| compound | symmetry | method | result |
|---|---|---|---|
| Y6Fe3Ni | R-3m | r2SCAN | volume of the unit cell (hexagonal axes, Z = 6) 1529 Å³ |
| YSc2Ga2N5 | Imm2 | LDA | volume of the unit cell (20 atoms) 219.5 Å³ |
| RbFe2Br6 | C2 | r2SCAN+U+rVV10 | volume of the unit cell (36 atoms) 1296 Å³ |
| Fe5N | P2/m | r2SCAN | volume of the unit cell 266.6 Å³; number of formula units Z 4; volume per atom 11.11 Å³ |
| Ca5Sb3 | P6_3/mcm | PBE | volume of the unit cell 498.1 Å³; number of atoms in the cell 16 |
| FeCo4Pd3 | Pm | r2SCAN | volume of the unit cell (Z = 1) 102.3 Å³ |
| ordered Sc0.5Ga0.5N | P3m1 | PET-OMAD-S+D3(BJ) (machine-learned potential) | volume of the unit cell (4 atoms) 50.03 Å³; volume per atom 12.51 Å³ |
| Bi2SnTe5 | C2 | r2SCAN+rVV10 | volume of the unit cell 4886 Å³; number of formula units Z 18; volume per atom 33.93 Å³ |
| SrMgAg2Zn2 | P-3m1 | OFR2 | volume of the unit cell (6 atoms) 126.4 Å³ |
| ZrTiAg | P4/nmm | PBEsol | volume of the unit cell 110.4 Å³; number of formula units Z 2; volume per atom 18.41 Å³ |
| BaAc2Al2TiO9 | Cmmm | r2SCAN | volume of the unit cell 358.5 Å³; number of formula units Z 2 |
| CrN | Pnma | PBEsol | volume of the unit cell (8 atoms) 62.98 Å³ |
| ZrAu4 | I4/m | r2SCAN | volume of the unit cell (Z = 2) 180.4 Å³ |
| ZrSiO4 | R-3m | SevenNet-l3i5+D3(BJ) (machine-learned potential) | volume of the unit cell (hexagonal axes, Z = 6) 821.5 Å³; volume per atom 22.82 Å³ |
| Cu4AuSn | C2 | PBEsol | volume of the unit cell (Z = 2) 167.7 Å³ |
| Ni4Co8PdPt3 | P3m1 | PET-OMat-S (machine-learned potential) | volume of the unit cell 196.6 Å³; number of formula units Z 1; volume per atom 12.29 Å³ |
| Au2In | P63/mmc | r2SCAN | volume of the unit cell 114.7 Å³; number of atoms in the cell 6; volume per atom 19.12 Å³ |
| Rb4IrO4 | C2/m | HSE06 | volume of the unit cell (18 atoms) 394.4 Å³ |
| PdPt3 | P4/mmm | EAM (force field) | volume of the unit cell (4 atoms) 59.68 Å³; volume per atom 14.92 Å³ |
| ZrNbN2 | P3m1 | PBE | volume of the unit cell 137.0 Å³; number of formula units Z 3 |
| LaMgPd | Pnma | r2SCAN | volume of the unit cell 286.9 Å³; number of formula units Z 4 |
| CdSb7As | P3m1 | r2SCAN+rVV10 | volume of the unit cell (9 atoms) 256.3 Å³; volume per atom 28.48 Å³ |
| Fe2CoSi | I-4m2 | r2SCAN | volume of the unit cell (Z = 2) 86.22 Å³ |
| antifluorite Mg2Pb | - | r2SCAN | volume of the unit cell (12 atoms) 317.6 Å³; volume per atom 26.47 Å³ |
| Hf2Nb | P-3m1 | PET-OMat-S (machine-learned potential) | volume of the unit cell 127.9 Å³; number of atoms in the cell 6; volume per atom 21.32 Å³ |
| WNbO4 | P-42_1m | r2SCAN | volume of the unit cell (12 atoms) 137.9 Å³ |
| MnV5Cr2 | I4/mmm | SevenNet-l3i5 (machine-learned potential) | volume of the unit cell 199.1 Å³; number of formula units Z 2 |
| YCu2Ge2 | I4/mmm | r2SCAN | volume of the unit cell (Z = 2) 166.9 Å³ |
| TaAl5 | Cm | PBEsol | volume of the unit cell (12 atoms) 193.8 Å³ |
| In4GaAsSb4 | Imm2 | r2SCAN | volume of the unit cell 650.9 Å³; number of atoms in the cell 20; volume per atom 32.54 Å³ |
| Na6ZnCd2 | C2/m | PBEsol | volume of the unit cell (Z = 2) 507.7 Å³; volume per atom 28.21 Å³ |
| Sc4SiSe3 | I4/mmm | r2SCAN | volume of the unit cell (16 atoms) 326.9 Å³ |